{"formula": "K₂Na₂SnO₄", "sg": "C2/m, no. 12", "xc": "DFT-r2SCAN", "E_f [eV per atom]": -1.61}
{"formula": "Ba₃P₂O₈(0001)/K₂Te(111) stack", "xc": "r2SCAN+rVV10 with HSE06 band edges", "valence band lineup (Ba₃P₂O₈ measured from K₂Te) [eV]": -2.70, "conduction band lineup (Ba₃P₂O₈ measured from K₂Te) [eV]": 1.58}
{"formula": "AgCrTiS₄", "sg": "P2, no. 3", "xc": "DFT-r2SCAN", "sulfur 3p occupation number per atom": 4.7, "occupied S 3p band centre relative to the VBM [eV]": -3.32}
{"formula": "Ba₂BiGaO₆", "sg": "R3̄m, no. 166", "xc": "DFT-r2SCAN", "m*_DOS (electrons) [m_e]": 0.27, "effective conduction band density of states (300 K) [cm⁻³]": 3.6e+18, "splitting between the lowest and second-lowest conduction bands [eV]": 1.44, "hole effective mass [m_e]": 2.7, "hole density-of-states effective mass [m_e]": 3.8, "effective DOS N_v (T = 300 K) [cm⁻³]": 1.8e+20}
{"formula": "RbSn2Br5", "sg": "I4/mcm", "xc": "r2SCAN+rVV10", "valence-band separation E_v1 − E_v2 [eV]": 0.00}
{"formula": "Ba₂Cu(PO₄)₂", "sg": "C2/m, no. 12", "xc": "DFT-r2SCAN", "stiffness coefficient c46 [GPa]": 4.3}
{"formula": "V₃W₃Cr₂", "case": "(010) thin film, approximately 8 Å in thickness, {110}-oriented in the parent tetragonal frame, tantalum in place of the outermost vanadium", "xc": "EV93", "remark": "doubtful", "density of states within about 0.2 eV of the Fermi energy [states/eV per atom]": 0.820}
{"formula": "NH₄VO₂(HPO₄)", "sg": "Pca2₁, no. 29", "xc": "r2SCAN+rVV10", "E_above_hull [meV atom⁻¹]": 6, "crystal binding energy relative to isolated atoms [eV per atom]": 4.64, "density [g/cc]": 2.47}
{"formula": "Sc₂CrRe₃", "sg": "R3̄m, no. 166", "xc": "DFT-r2SCAN", "electric field gradient (EFG) V_zz at scandium nuclei [×10²¹ V/m²]": -0.52, "EFG asymmetry parameter η at the Sc site": 0.00, "magnitude of the Sc quadrupole coupling constant [MHz]": 2.74, "highest nuclear quadrupole resonance frequency of scandium [MHz]": 0.587, "electric field gradient (EFG) V_zz at chromium nuclei [×10²¹ V/m²]": -3.90, "EFG asymmetry parameter η at the Cr site": 0.00}
{"formula": "BaCuScS₃", "sg": "Cmcm, no. 63", "case": "V_Cu", "xc": "DD-RSH-CAM", "remark": "further charges may be stable", "(+1/-1) level relative to the valence band maximum [eV]": 0.20, "(+1/-1) level's depth below the conduction band minimum [eV]": 2.05}
{"formula": "Ba₆IrPdAu₂", "sg": "R3, no. 146", "xc": "DFT-r2SCAN", "stiffness coefficient c11 [GPa]": 34.4, "stiffness coefficient c12 [GPa]": 19.0, "stiffness coefficient c13 [GPa]": 18.8, "stiffness coefficient c33 [GPa]": 35.2, "stiffness coefficient c44 [GPa]": 11.4, "stiffness coefficient c14 [GPa]": -0.7}
{"formula": "Eu₆OsO₁₂", "sg": "R3̄, no. 148", "xc": "DFT-r2SCAN", "oxygen 2p occupation number per atom": 4.8, "band center ε_2p − E_F of occupied O states [eV]": -3.05}
{"formula": "NiCuAl₂", "sg": "Fm3̄m, no. 225", "xc": "EAM (force field)", "V/N [A^3/atom]": 13.7}
{"formula": "Ca₃InN₃", "sg": "Cmcm, no. 63", "case": "at a temperature of 600 K", "xc": "DFT-r2SCAN", "frequency below which phonons contribute 50% of κ_L [1/cm]": 57, "frequency below which phonons contribute 90% of κ_L [1/cm]": 233}
{"formula": "RuSb on H-terminated diamond(111)", "xc": "DFT-r2SCAN", "energy per unit interface area [J/m²]": -0.43}
{"formula": "Ca2GeSiN4", "sg": "I-4", "xc": "DFT-r2SCAN", "maximum polar-mode LO frequency ω_LO [1/cm]": 936}
{"formula": "Ag2CdSiS4", "sg": "Pmn21", "case": "In on Cd's site, in the growth that favours it most", "xc": "r2SCAN with HSE06 band edges", "formation energy at the VBM for charge state +1 [eV]": -0.60, "formation energy at the VBM for charge state -1 [eV]": 2.82}
{"formula": "C₁₂H₁₈Al₂Cl₆S₂", "sg": "C2/c, no. 15", "case": "V_H, Wyckoff site 8f, x = 0.05, y = 0.51, z = 0.22", "xc": "r2SCAN+rVV10 with HSE06 band edges", "ZPL energy for hole capture by the -1 charge state [eV]": 4.36, "relaxation energy E_rel (hole capture, initial charge -1) [eV]": 0.65, "⟨ħω⟩ (h⁺ capture, initial q = -1) [meV]": 109, "crossing-point barrier for nonradiative multiphonon hole capture by the center in charge state -1 [eV]": 5.26, "peak emission energy E_em for hole capture at charge -1 (if radiative) [eV]": 3.71, "emission FWHM at 300 K for hole capture in charge state -1 [eV]": 0.64}
{"formula": "Cu2MgSnTe4", "sg": "I-4", "case": "N on Te's site", "xc": "DFT-HSE06", "(0/-1) level relative to the valence band maximum [eV]": 0.05, "(0/-1) level's depth below the conduction band minimum [eV]": 0.66}
{"formula": "YLuGe₂", "sg": "Pbcm, no. 57", "case": "2:2 superlattice", "xc": "DFT-HSE06", "density of states within about 0.4 eV of the Fermi energy [states/eV per atom]": 0.384}
{"formula": "Y₃ScO₆", "sg": "R3̄, no. 148", "case": "conduction electrons", "xc": "HSE06 + spin-orbit coupling", "(S²σ/τ)_max at T = 300 K [×10¹⁰ W/(m K² s)]": 4.3, "(S²σ/τ)_max at T = 600 K [×10¹⁰ W/(m K² s)]": 12, "(S²σ/τ)_max at T = 900 K [×10¹⁰ W/(m K² s)]": 21}
{"formula": "ZnO(213̄0) slab", "sg": "P6₃mc, no. 186", "case": "outermost layer ZnO, subsurface Zn₂O₂, from the bulk band edges", "experimental value": "ZnO (zincite, P63mc): surface ionisation energy = 7.8 eV (film, nanostructure, nanocrystalline coating, surface not cleaned in vacuum, XPS valence band edge)", "xc": "DFT-r2SCAN", "surface ionization potential (IP) [eV]": 6.13}
{"formula": "EuY₂TaO₇", "sg": "Cmcm, no. 63", "xc": "r2SCAN shifted to the HSE06 gap", "refractive index at 589 nm for light polarized along a": 2.00, "refractive index along the b axis at 589 nm": 1.99, "n (E ∥ c, λ = 589 nm)": 1.98}
{"formula": "YNbON₂", "sg": "Pmc2₁, no. 26", "xc": "r2SCAN shifted to the HSE06 gap", "refractive index in the long-wavelength limit": 2.61, "high-frequency dielectric constant ε_∞": 6.82, "optical constant n at 589 nm": 2.76, "long-wavelength Δn": 0.150, "birefringence at 589 nm": 0.183, "V_d": 14}